First-principles data

formula, symmetry, method, remark, result
LiMnBr4, "P2/m, no. 10", r²SCAN+U+rVV10, -, energy above hull 48 meV/atom; states at Fermi level 0.16 per eV per atom; unenhanced Sommerfeld coefficient 2.28 mJ/(mol K²); density 4.21 g/cm³
ScCo2RuB, P4/mmm, r2SCAN, -, energy above hull 100 meV/atom; cohesive energy 5.53 eV/atom; states at Fermi level 0.40 per eV per atom; unenhanced Sommerfeld coefficient 4.70 mJ/(mol K²); density 7.41 g/cm³
Sc4AsS4, "I4/m, no. 87", r2SCAN, -, energy above hull 73 meV/atom; cohesive energy 5.43 eV/atom; states at Fermi level 0.28 per eV per atom; unenhanced Sommerfeld coefficient 5.94 mJ/(mol K²); density 3.49 g/cm³
GeSbTe3, "P21/m, no. 11", r²SCAN+rVV10, -, energy above hull 41 meV/atom; cohesive energy 2.94 eV/atom; states at Fermi level 0.50 per eV per atom; unenhanced Sommerfeld coefficient 5.90 mJ/(mol K²); density 6.33 g/cm³; formation energy with spin-orbit coupling -0.064 eV/atom
NbFeIr2, P4/mmm, r2SCAN, -, energy above hull 36 meV/atom; cohesive energy 6.79 eV/atom; states at Fermi level 0.44 per eV per atom; unenhanced Sommerfeld coefficient 4.12 mJ/(mol K²); density 15.31 g/cm³; formation energy with spin-orbit coupling -0.451 eV/atom
La3BiO, Pm-3m, r²SCAN+rVV10, -, energy above hull 98 meV/atom; cohesive energy 5.33 eV/atom; states at Fermi level 1.01 per eV per atom; unenhanced Sommerfeld coefficient 11.90 mJ/(mol K²); density 8.29 g/cm³; formation energy with spin-orbit coupling -1.693 eV/atom
YTa2Pd9, "P4/mmm, no. 123", r2SCAN, -, energy above hull 77 meV/atom; cohesive energy 5.29 eV/atom; states at Fermi level 0.83 per eV per atom; unenhanced Sommerfeld coefficient 23.5 mJ/(mol K²); density 12.29 g/cm³; formation energy with spin-orbit coupling -0.549 eV/atom
TiNiSi-type MnNiSi, -, r2SCAN, -, energy above hull 0.0 meV/atom; cohesive energy 4.71 eV/atom; states at Fermi level 0.24 per eV per atom; unenhanced Sommerfeld coefficient 1.71 mJ/(mol K²); density 6.55 g/cm³
CaPd4P2, "Cmmm, no. 65", r2SCAN, -, energy above hull 31 meV/atom; cohesive energy 4.40 eV/atom; states at Fermi level 0.36 per eV per atom; unenhanced Sommerfeld coefficient 5.88 mJ/(mol K²); density 7.82 g/cm³
Sr3Mg2, "P4/mmm, no. 123", r2SCAN, -, energy above hull 34 meV/atom; cohesive energy 1.79 eV/atom; states at Fermi level 0.96 per eV per atom; unenhanced Sommerfeld coefficient 11.30 mJ/(mol K²); density 2.53 g/cm³
SrPt3, R-3m, r2SCAN, -, energy above hull 0.0 meV/atom; cohesive energy 5.49 eV/atom; states at Fermi level 0.54 per eV per atom; unenhanced Sommerfeld coefficient 5.08 mJ/(mol K²); density 14.49 g/cm³; formation energy with spin-orbit coupling -0.749 eV/atom
V4InSnC2, P-6m2, r2SCAN, -, energy above hull 31 meV/atom; cohesive energy 5.35 eV/atom; states at Fermi level 0.67 per eV per atom; unenhanced Sommerfeld coefficient 12.56 mJ/(mol K²); density 7.18 g/cm³; formation energy with spin-orbit coupling -0.404 eV/atom
NdIr5, P6/mmm, r2SCAN, 4f levels left out, energy above hull 91 meV/atom; states at Fermi level 1.22 per eV per atom; unenhanced Sommerfeld coefficient 17.22 mJ/(mol K²); density 17.43 g/cm³; formation energy with spin-orbit coupling -0.333 eV/atom
TiWIr6, P4/mmm, r2SCAN, -, energy above hull 0.0 meV/atom; cohesive energy 7.53 eV/atom; states at Fermi level 0.28 per eV per atom; unenhanced Sommerfeld coefficient 5.28 mJ/(mol K²); density 20 g/cm³; formation energy with spin-orbit coupling -0.597 eV/atom
Mn4Cr3Se8, "R-3m, no. 166", r2SCAN, -, energy above hull 76 meV/atom; cohesive energy 3.72 eV/atom; states at Fermi level 0.32 per eV per atom; unenhanced Sommerfeld coefficient 11.2 mJ/(mol K²); density 5.25 g/cm³